Computed values

[r2SCAN] Ni8Co (100) in I4/mmm, terminated by 3 Ni over CoNi2: E_vac − EF = 4.43 eV
[HSE06] IrRh3 in Pm-3m, (111) surface, 10.9 Å film: E_vac − EF = 5.15 eV
[r²SCAN+rVV10] Ge3SbSe6 (001) in P2_1/m, terminated by Se over Se and Ge: E_vac − EF = 4.95 eV
[PBEsol] Cs2AgF4 in I4/mmm, (001) surface, 14.4 Å film: E_vac − EF = 4.17 eV
[r2SCAN] Mn2La2Si2N (001) in C2/m: E_vac − EF = 3.02 eV
[HSE12s] yttrium monocarbide (YC) in C2/m, (010)-oriented surface, 3.5 Å film: E_vac − EF = 2.63 eV
[PBEsol] Heusler InNi2Mg (331), no spin: E_vac − EF = 4.12 eV
[LDA] Mo4Cr3 in I4/mmm, (100) surface, 4.5 Å film: E_vac − EF = 4.27 eV
[r2SCAN] W2VGeSi5 (110) in I4mm, 9.0 Å film: E_vac − EF = 4.28 eV
[HSE06] CuAu5 (110) in P4/mmm, 6.1 Å film: E_vac − EF = 4.93 eV
[r2SCAN] Pt3W (100) in Pmmn, 6.8 Å film: E_vac − EF = 5.26 eV
[r²SCAN+rVV10] K2NH2 (201) in C2: E_vac − EF = 2.25 eV
[PBEsol] Tc2WV (221) in Fm-3m: E_vac − EF = 4.35 eV
[r2SCAN] MnW2B2 (110) in P4/mbm, terminated by half a layer of B over W2B2: E_vac − EF = 4.89 eV
[r2SCAN] Sc3Ge2 in P4/mbm, (100) surface: E_vac − EF = 3.56 eV
[r2SCAN] Al2Np (100) in Fd-3m, terminated by half a layer of Al over Np: E_vac − EF = 3.52 eV
[r²SCAN+SOC] Mo4W5Nb (110) in P4/mmm, 8.9 Å film: E_vac − EF = 4.74 eV
[PBEsol+SOC] SnNi5 (100) in Cmmm, 3.7 Å film: E_vac − EF = 4.75 eV
[r2SCAN] NbSiP (101) in P4/nmm, terminated by P over Si: E_vac − EF = 5.09 eV
[r2SCAN] CuAgBaSb2 (100) in P4/nmm, 7.1 Å film: E_vac − EF = 4.00 eV
[r2SCAN] Sr6Zn2N in P21/c, (001) surface, ending in Sr over 2 Zn: E_vac − EF = 2.69 eV
[HSE06] ZnPd6Si (100) in I4/mmm, 8.1 Å film: E_vac − EF = 4.79 eV
[r2SCAN] InZr6Sb (210) in Pm-3: E_vac − EF = 3.75 eV
[r²SCAN+rVV10] CuSn2Sb3 in Cc, (010) surface: E_vac − EF = 4.58 eV